La2Au in No. 140; r2SCAN meta-GGA; La 5d electron count per atom (filled states): 2.2; E_F-referenced center of mass of the occupied La 5d partial DOS: -1.33 eV; La 4f electron count per atom (filled states): 0.1; E_F-referenced center of mass of the occupied La 4f partial DOS: -1.49 eV; Au 5d electron count per atom (filled states): 9.5; E_F-referenced center of mass of the occupied Au 5d partial DOS: -4.99 eV
KAgZrTeSeS in No. 11; r2SCAN+rVV10; K 3p electron count per atom (filled states): 6.0; occupied K 3p band center relative to the valence band maximum: -14.13 eV; Ag 4d electron count per atom (filled states): 9.8; occupied Ag 4d band center relative to the valence band maximum: -4.33 eV; Zr 4d electron count per atom (filled states): 2.7; Te 5s electron count per atom (filled states): 1.8
Ni3AuGe6 in No. 166; r2SCAN meta-GGA; Ge 4p electron count per atom (filled states): 2.7; E_F-referenced center of mass of the occupied Ge 4p partial DOS: -4.24 eV
Rb2TlZrOF5 in No. 107; r2SCAN meta-GGA; Rb 4p electron count per atom (filled states): 6.0; occupied Rb 4p band center relative to the valence band maximum: -10.18 eV; Tl 6s electron count per atom (filled states): 1.8; occupied Tl 6s band center relative to the valence band maximum: -2.58 eV; Tl 6p electron count per atom (filled states): 0.5; occupied Tl 6p band center relative to the valence band maximum: -3.74 eV
NaTaTeO6 in P-31c; r2SCAN meta-GGA; O 2p electron count per atom (filled states): 4.9; occupied O 2p band center relative to the valence band maximum: -1.90 eV
Ca3Ag2Si4 in No. 12; r2SCAN meta-GGA; Ag 4d electron count per atom (filled states): 9.8; E_F-referenced center of mass of the occupied Ag 4d partial DOS: -5.63 eV; Si 3p electron count per atom (filled states): 3.6; E_F-referenced center of mass of the occupied Si 3p partial DOS: -2.80 eV
BaPt2CuZn4 in No. 166; r2SCAN meta-GGA; Ba 5p electron count per atom (filled states): 6.0; E_F-referenced center of mass of the occupied Ba 5p partial DOS: -13.83 eV; Pt 5d electron count per atom (filled states): 9.4; E_F-referenced center of mass of the occupied Pt 5d partial DOS: -3.35 eV; Cu 3d electron count per atom (filled states): 9.8; E_F-referenced center of mass of the occupied Cu 3d partial DOS: -3.27 eV
ErAl3 in No. 166; r2SCAN meta-GGA; Er 5d electron count per atom (filled states): 2.7; E_F-referenced center of mass of the occupied Er 5d partial DOS: -2.49 eV; Al 3p electron count per atom (filled states): 2.0; E_F-referenced center of mass of the occupied Al 3p partial DOS: -3.36 eV
Ba4Sr4Cu7CoO24 in No. 8; r2SCAN meta-GGA; Ba 5p electron count per atom (filled states): 5.9; E_F-referenced center of mass of the occupied Ba 5p partial DOS: -9.64 eV; Cu 3d electron count per atom (filled states): 8.9; E_F-referenced center of mass of the occupied Cu 3d partial DOS: -3.36 eV; Co 3d electron count per atom (filled states): 6.8; E_F-referenced center of mass of the occupied Co 3d partial DOS: -4.44 eV
Sr3Pd7Cu2 in No. 166; r2SCAN meta-GGA; Pd 4d electron count per atom (filled states): 9.5; E_F-referenced center of mass of the occupied Pd 4d partial DOS: -2.59 eV; Cu 3d electron count per atom (filled states): 9.8; E_F-referenced center of mass of the occupied Cu 3d partial DOS: -2.31 eV
K2AgTaSe4 in No. 70; r2SCAN+rVV10; K 3p electron count per atom (filled states): 6.0; occupied K 3p band center relative to the valence band maximum: -13.57 eV; Ag 4d electron count per atom (filled states): 9.8; occupied Ag 4d band center relative to the valence band maximum: -3.66 eV; Ta 5d electron count per atom (filled states): 3.8; Se 4p electron count per atom (filled states): 4.7
BaGa4Ge3 in P4/mmm; r2SCAN meta-GGA; Ba 5p electron count per atom (filled states): 5.9; E_F-referenced center of mass of the occupied Ba 5p partial DOS: -14.15 eV; Ga 4s electron count per atom (filled states): 1.3; E_F-referenced center of mass of the occupied Ga 4s partial DOS: -6.09 eV; Ga 4p electron count per atom (filled states): 1.9; E_F-referenced center of mass of the occupied Ga 4p partial DOS: -4.25 eV